{"formula": "InVO4-V", "case": "CB electrons", "xc": "r²SCAN + spin-orbit coupling", "Seebeck coefficient (1e+18 cm⁻³ doping, 900 K) [μV/K]": -788, "Seebeck coefficient (1e+19 cm⁻³ doping, 900 K) [μV/K]": -590, "Seebeck coefficient (1e+20 cm⁻³ doping, 900 K) [μV/K]": -392, "Seebeck coefficient (1e+21 cm⁻³ doping, 900 K) [μV/K]": -199}
{"formula": "La2WO6", "sg": "P212121", "xc": "DFT (r2SCAN)", "F_vib(50 K) [meV per atom]": 60, "F_vib(100 K) [meV per atom]": 58, "F_vib(200 K) [meV per atom]": 46, "F_vib(298 K) [meV per atom]": 27, "F_vib(600 K) [meV per atom]": -70, "F_vib(1000 K) [meV per atom]": -255}
{"formula": "NaCaWReO8", "sg": "No. 82", "case": "temperature: 300", "xc": "Boltzmann equation in the hybrid HSE06", "average lattice thermal conductivity at 300 K (HSE06) [W/(m K)]": 1.26, "lowest directional lattice thermal conductivity at 300 K from the Boltzmann transport equation with HSE06 [W/(m K)]": 1.07, "lattice thermal conductivity anisotropy ratio κ_max/κ_min at 300 K (BTE, HSE06)": 1.26, "mode-averaged relative phonon linewidth ⟨Γ/ω⟩ (HSE06 + BTE, 300 K) [%]": 5.23, "HSE06 BTE fraction of phonon thermal conductivity arising from intermode tunneling at 300 K [%]": 25.49}
{"formula": "Zr2TaVN2", "sg": "No. 99", "xc": "LAK", "remark": "doubtful: it includes the strain energy of another functional's geometry", "heat of formation [eV per atom]": -1.25}
{"formula": "MgTaRu2", "sg": "No. 123", "xc": "hybrid DFT (HSE06)", "frequency of the lowest Γ-point optical mode (negative values denote imaginary frequencies) [cm⁻¹]": 112.0}
{"formula": "Co7Al", "sg": "No. 225", "case": "uniaxially strained by -1.5% along [001]", "xc": "MEAM (force field)", "strain energy [meV per atom]": 0.925, "applied uniaxial stress (σ > 0 for tension) [GPa]": -1.623}
{"formula": "pyrite PtN2", "case": "C-on-N substitution (C(N)), μi fixed by the host's decomposition phases", "xc": "r²SCAN with HSE06 band edges", "defect formation energy at the valence band maximum (q = 0) [eV]": 1.40, "defect formation energy at the valence band maximum (q = -1) [eV]": 1.42}
{"formula": "wolframite-type ScTaO4", "xc": "DFT (r2SCAN)", "heat of formation [eV per atom]": -3.48}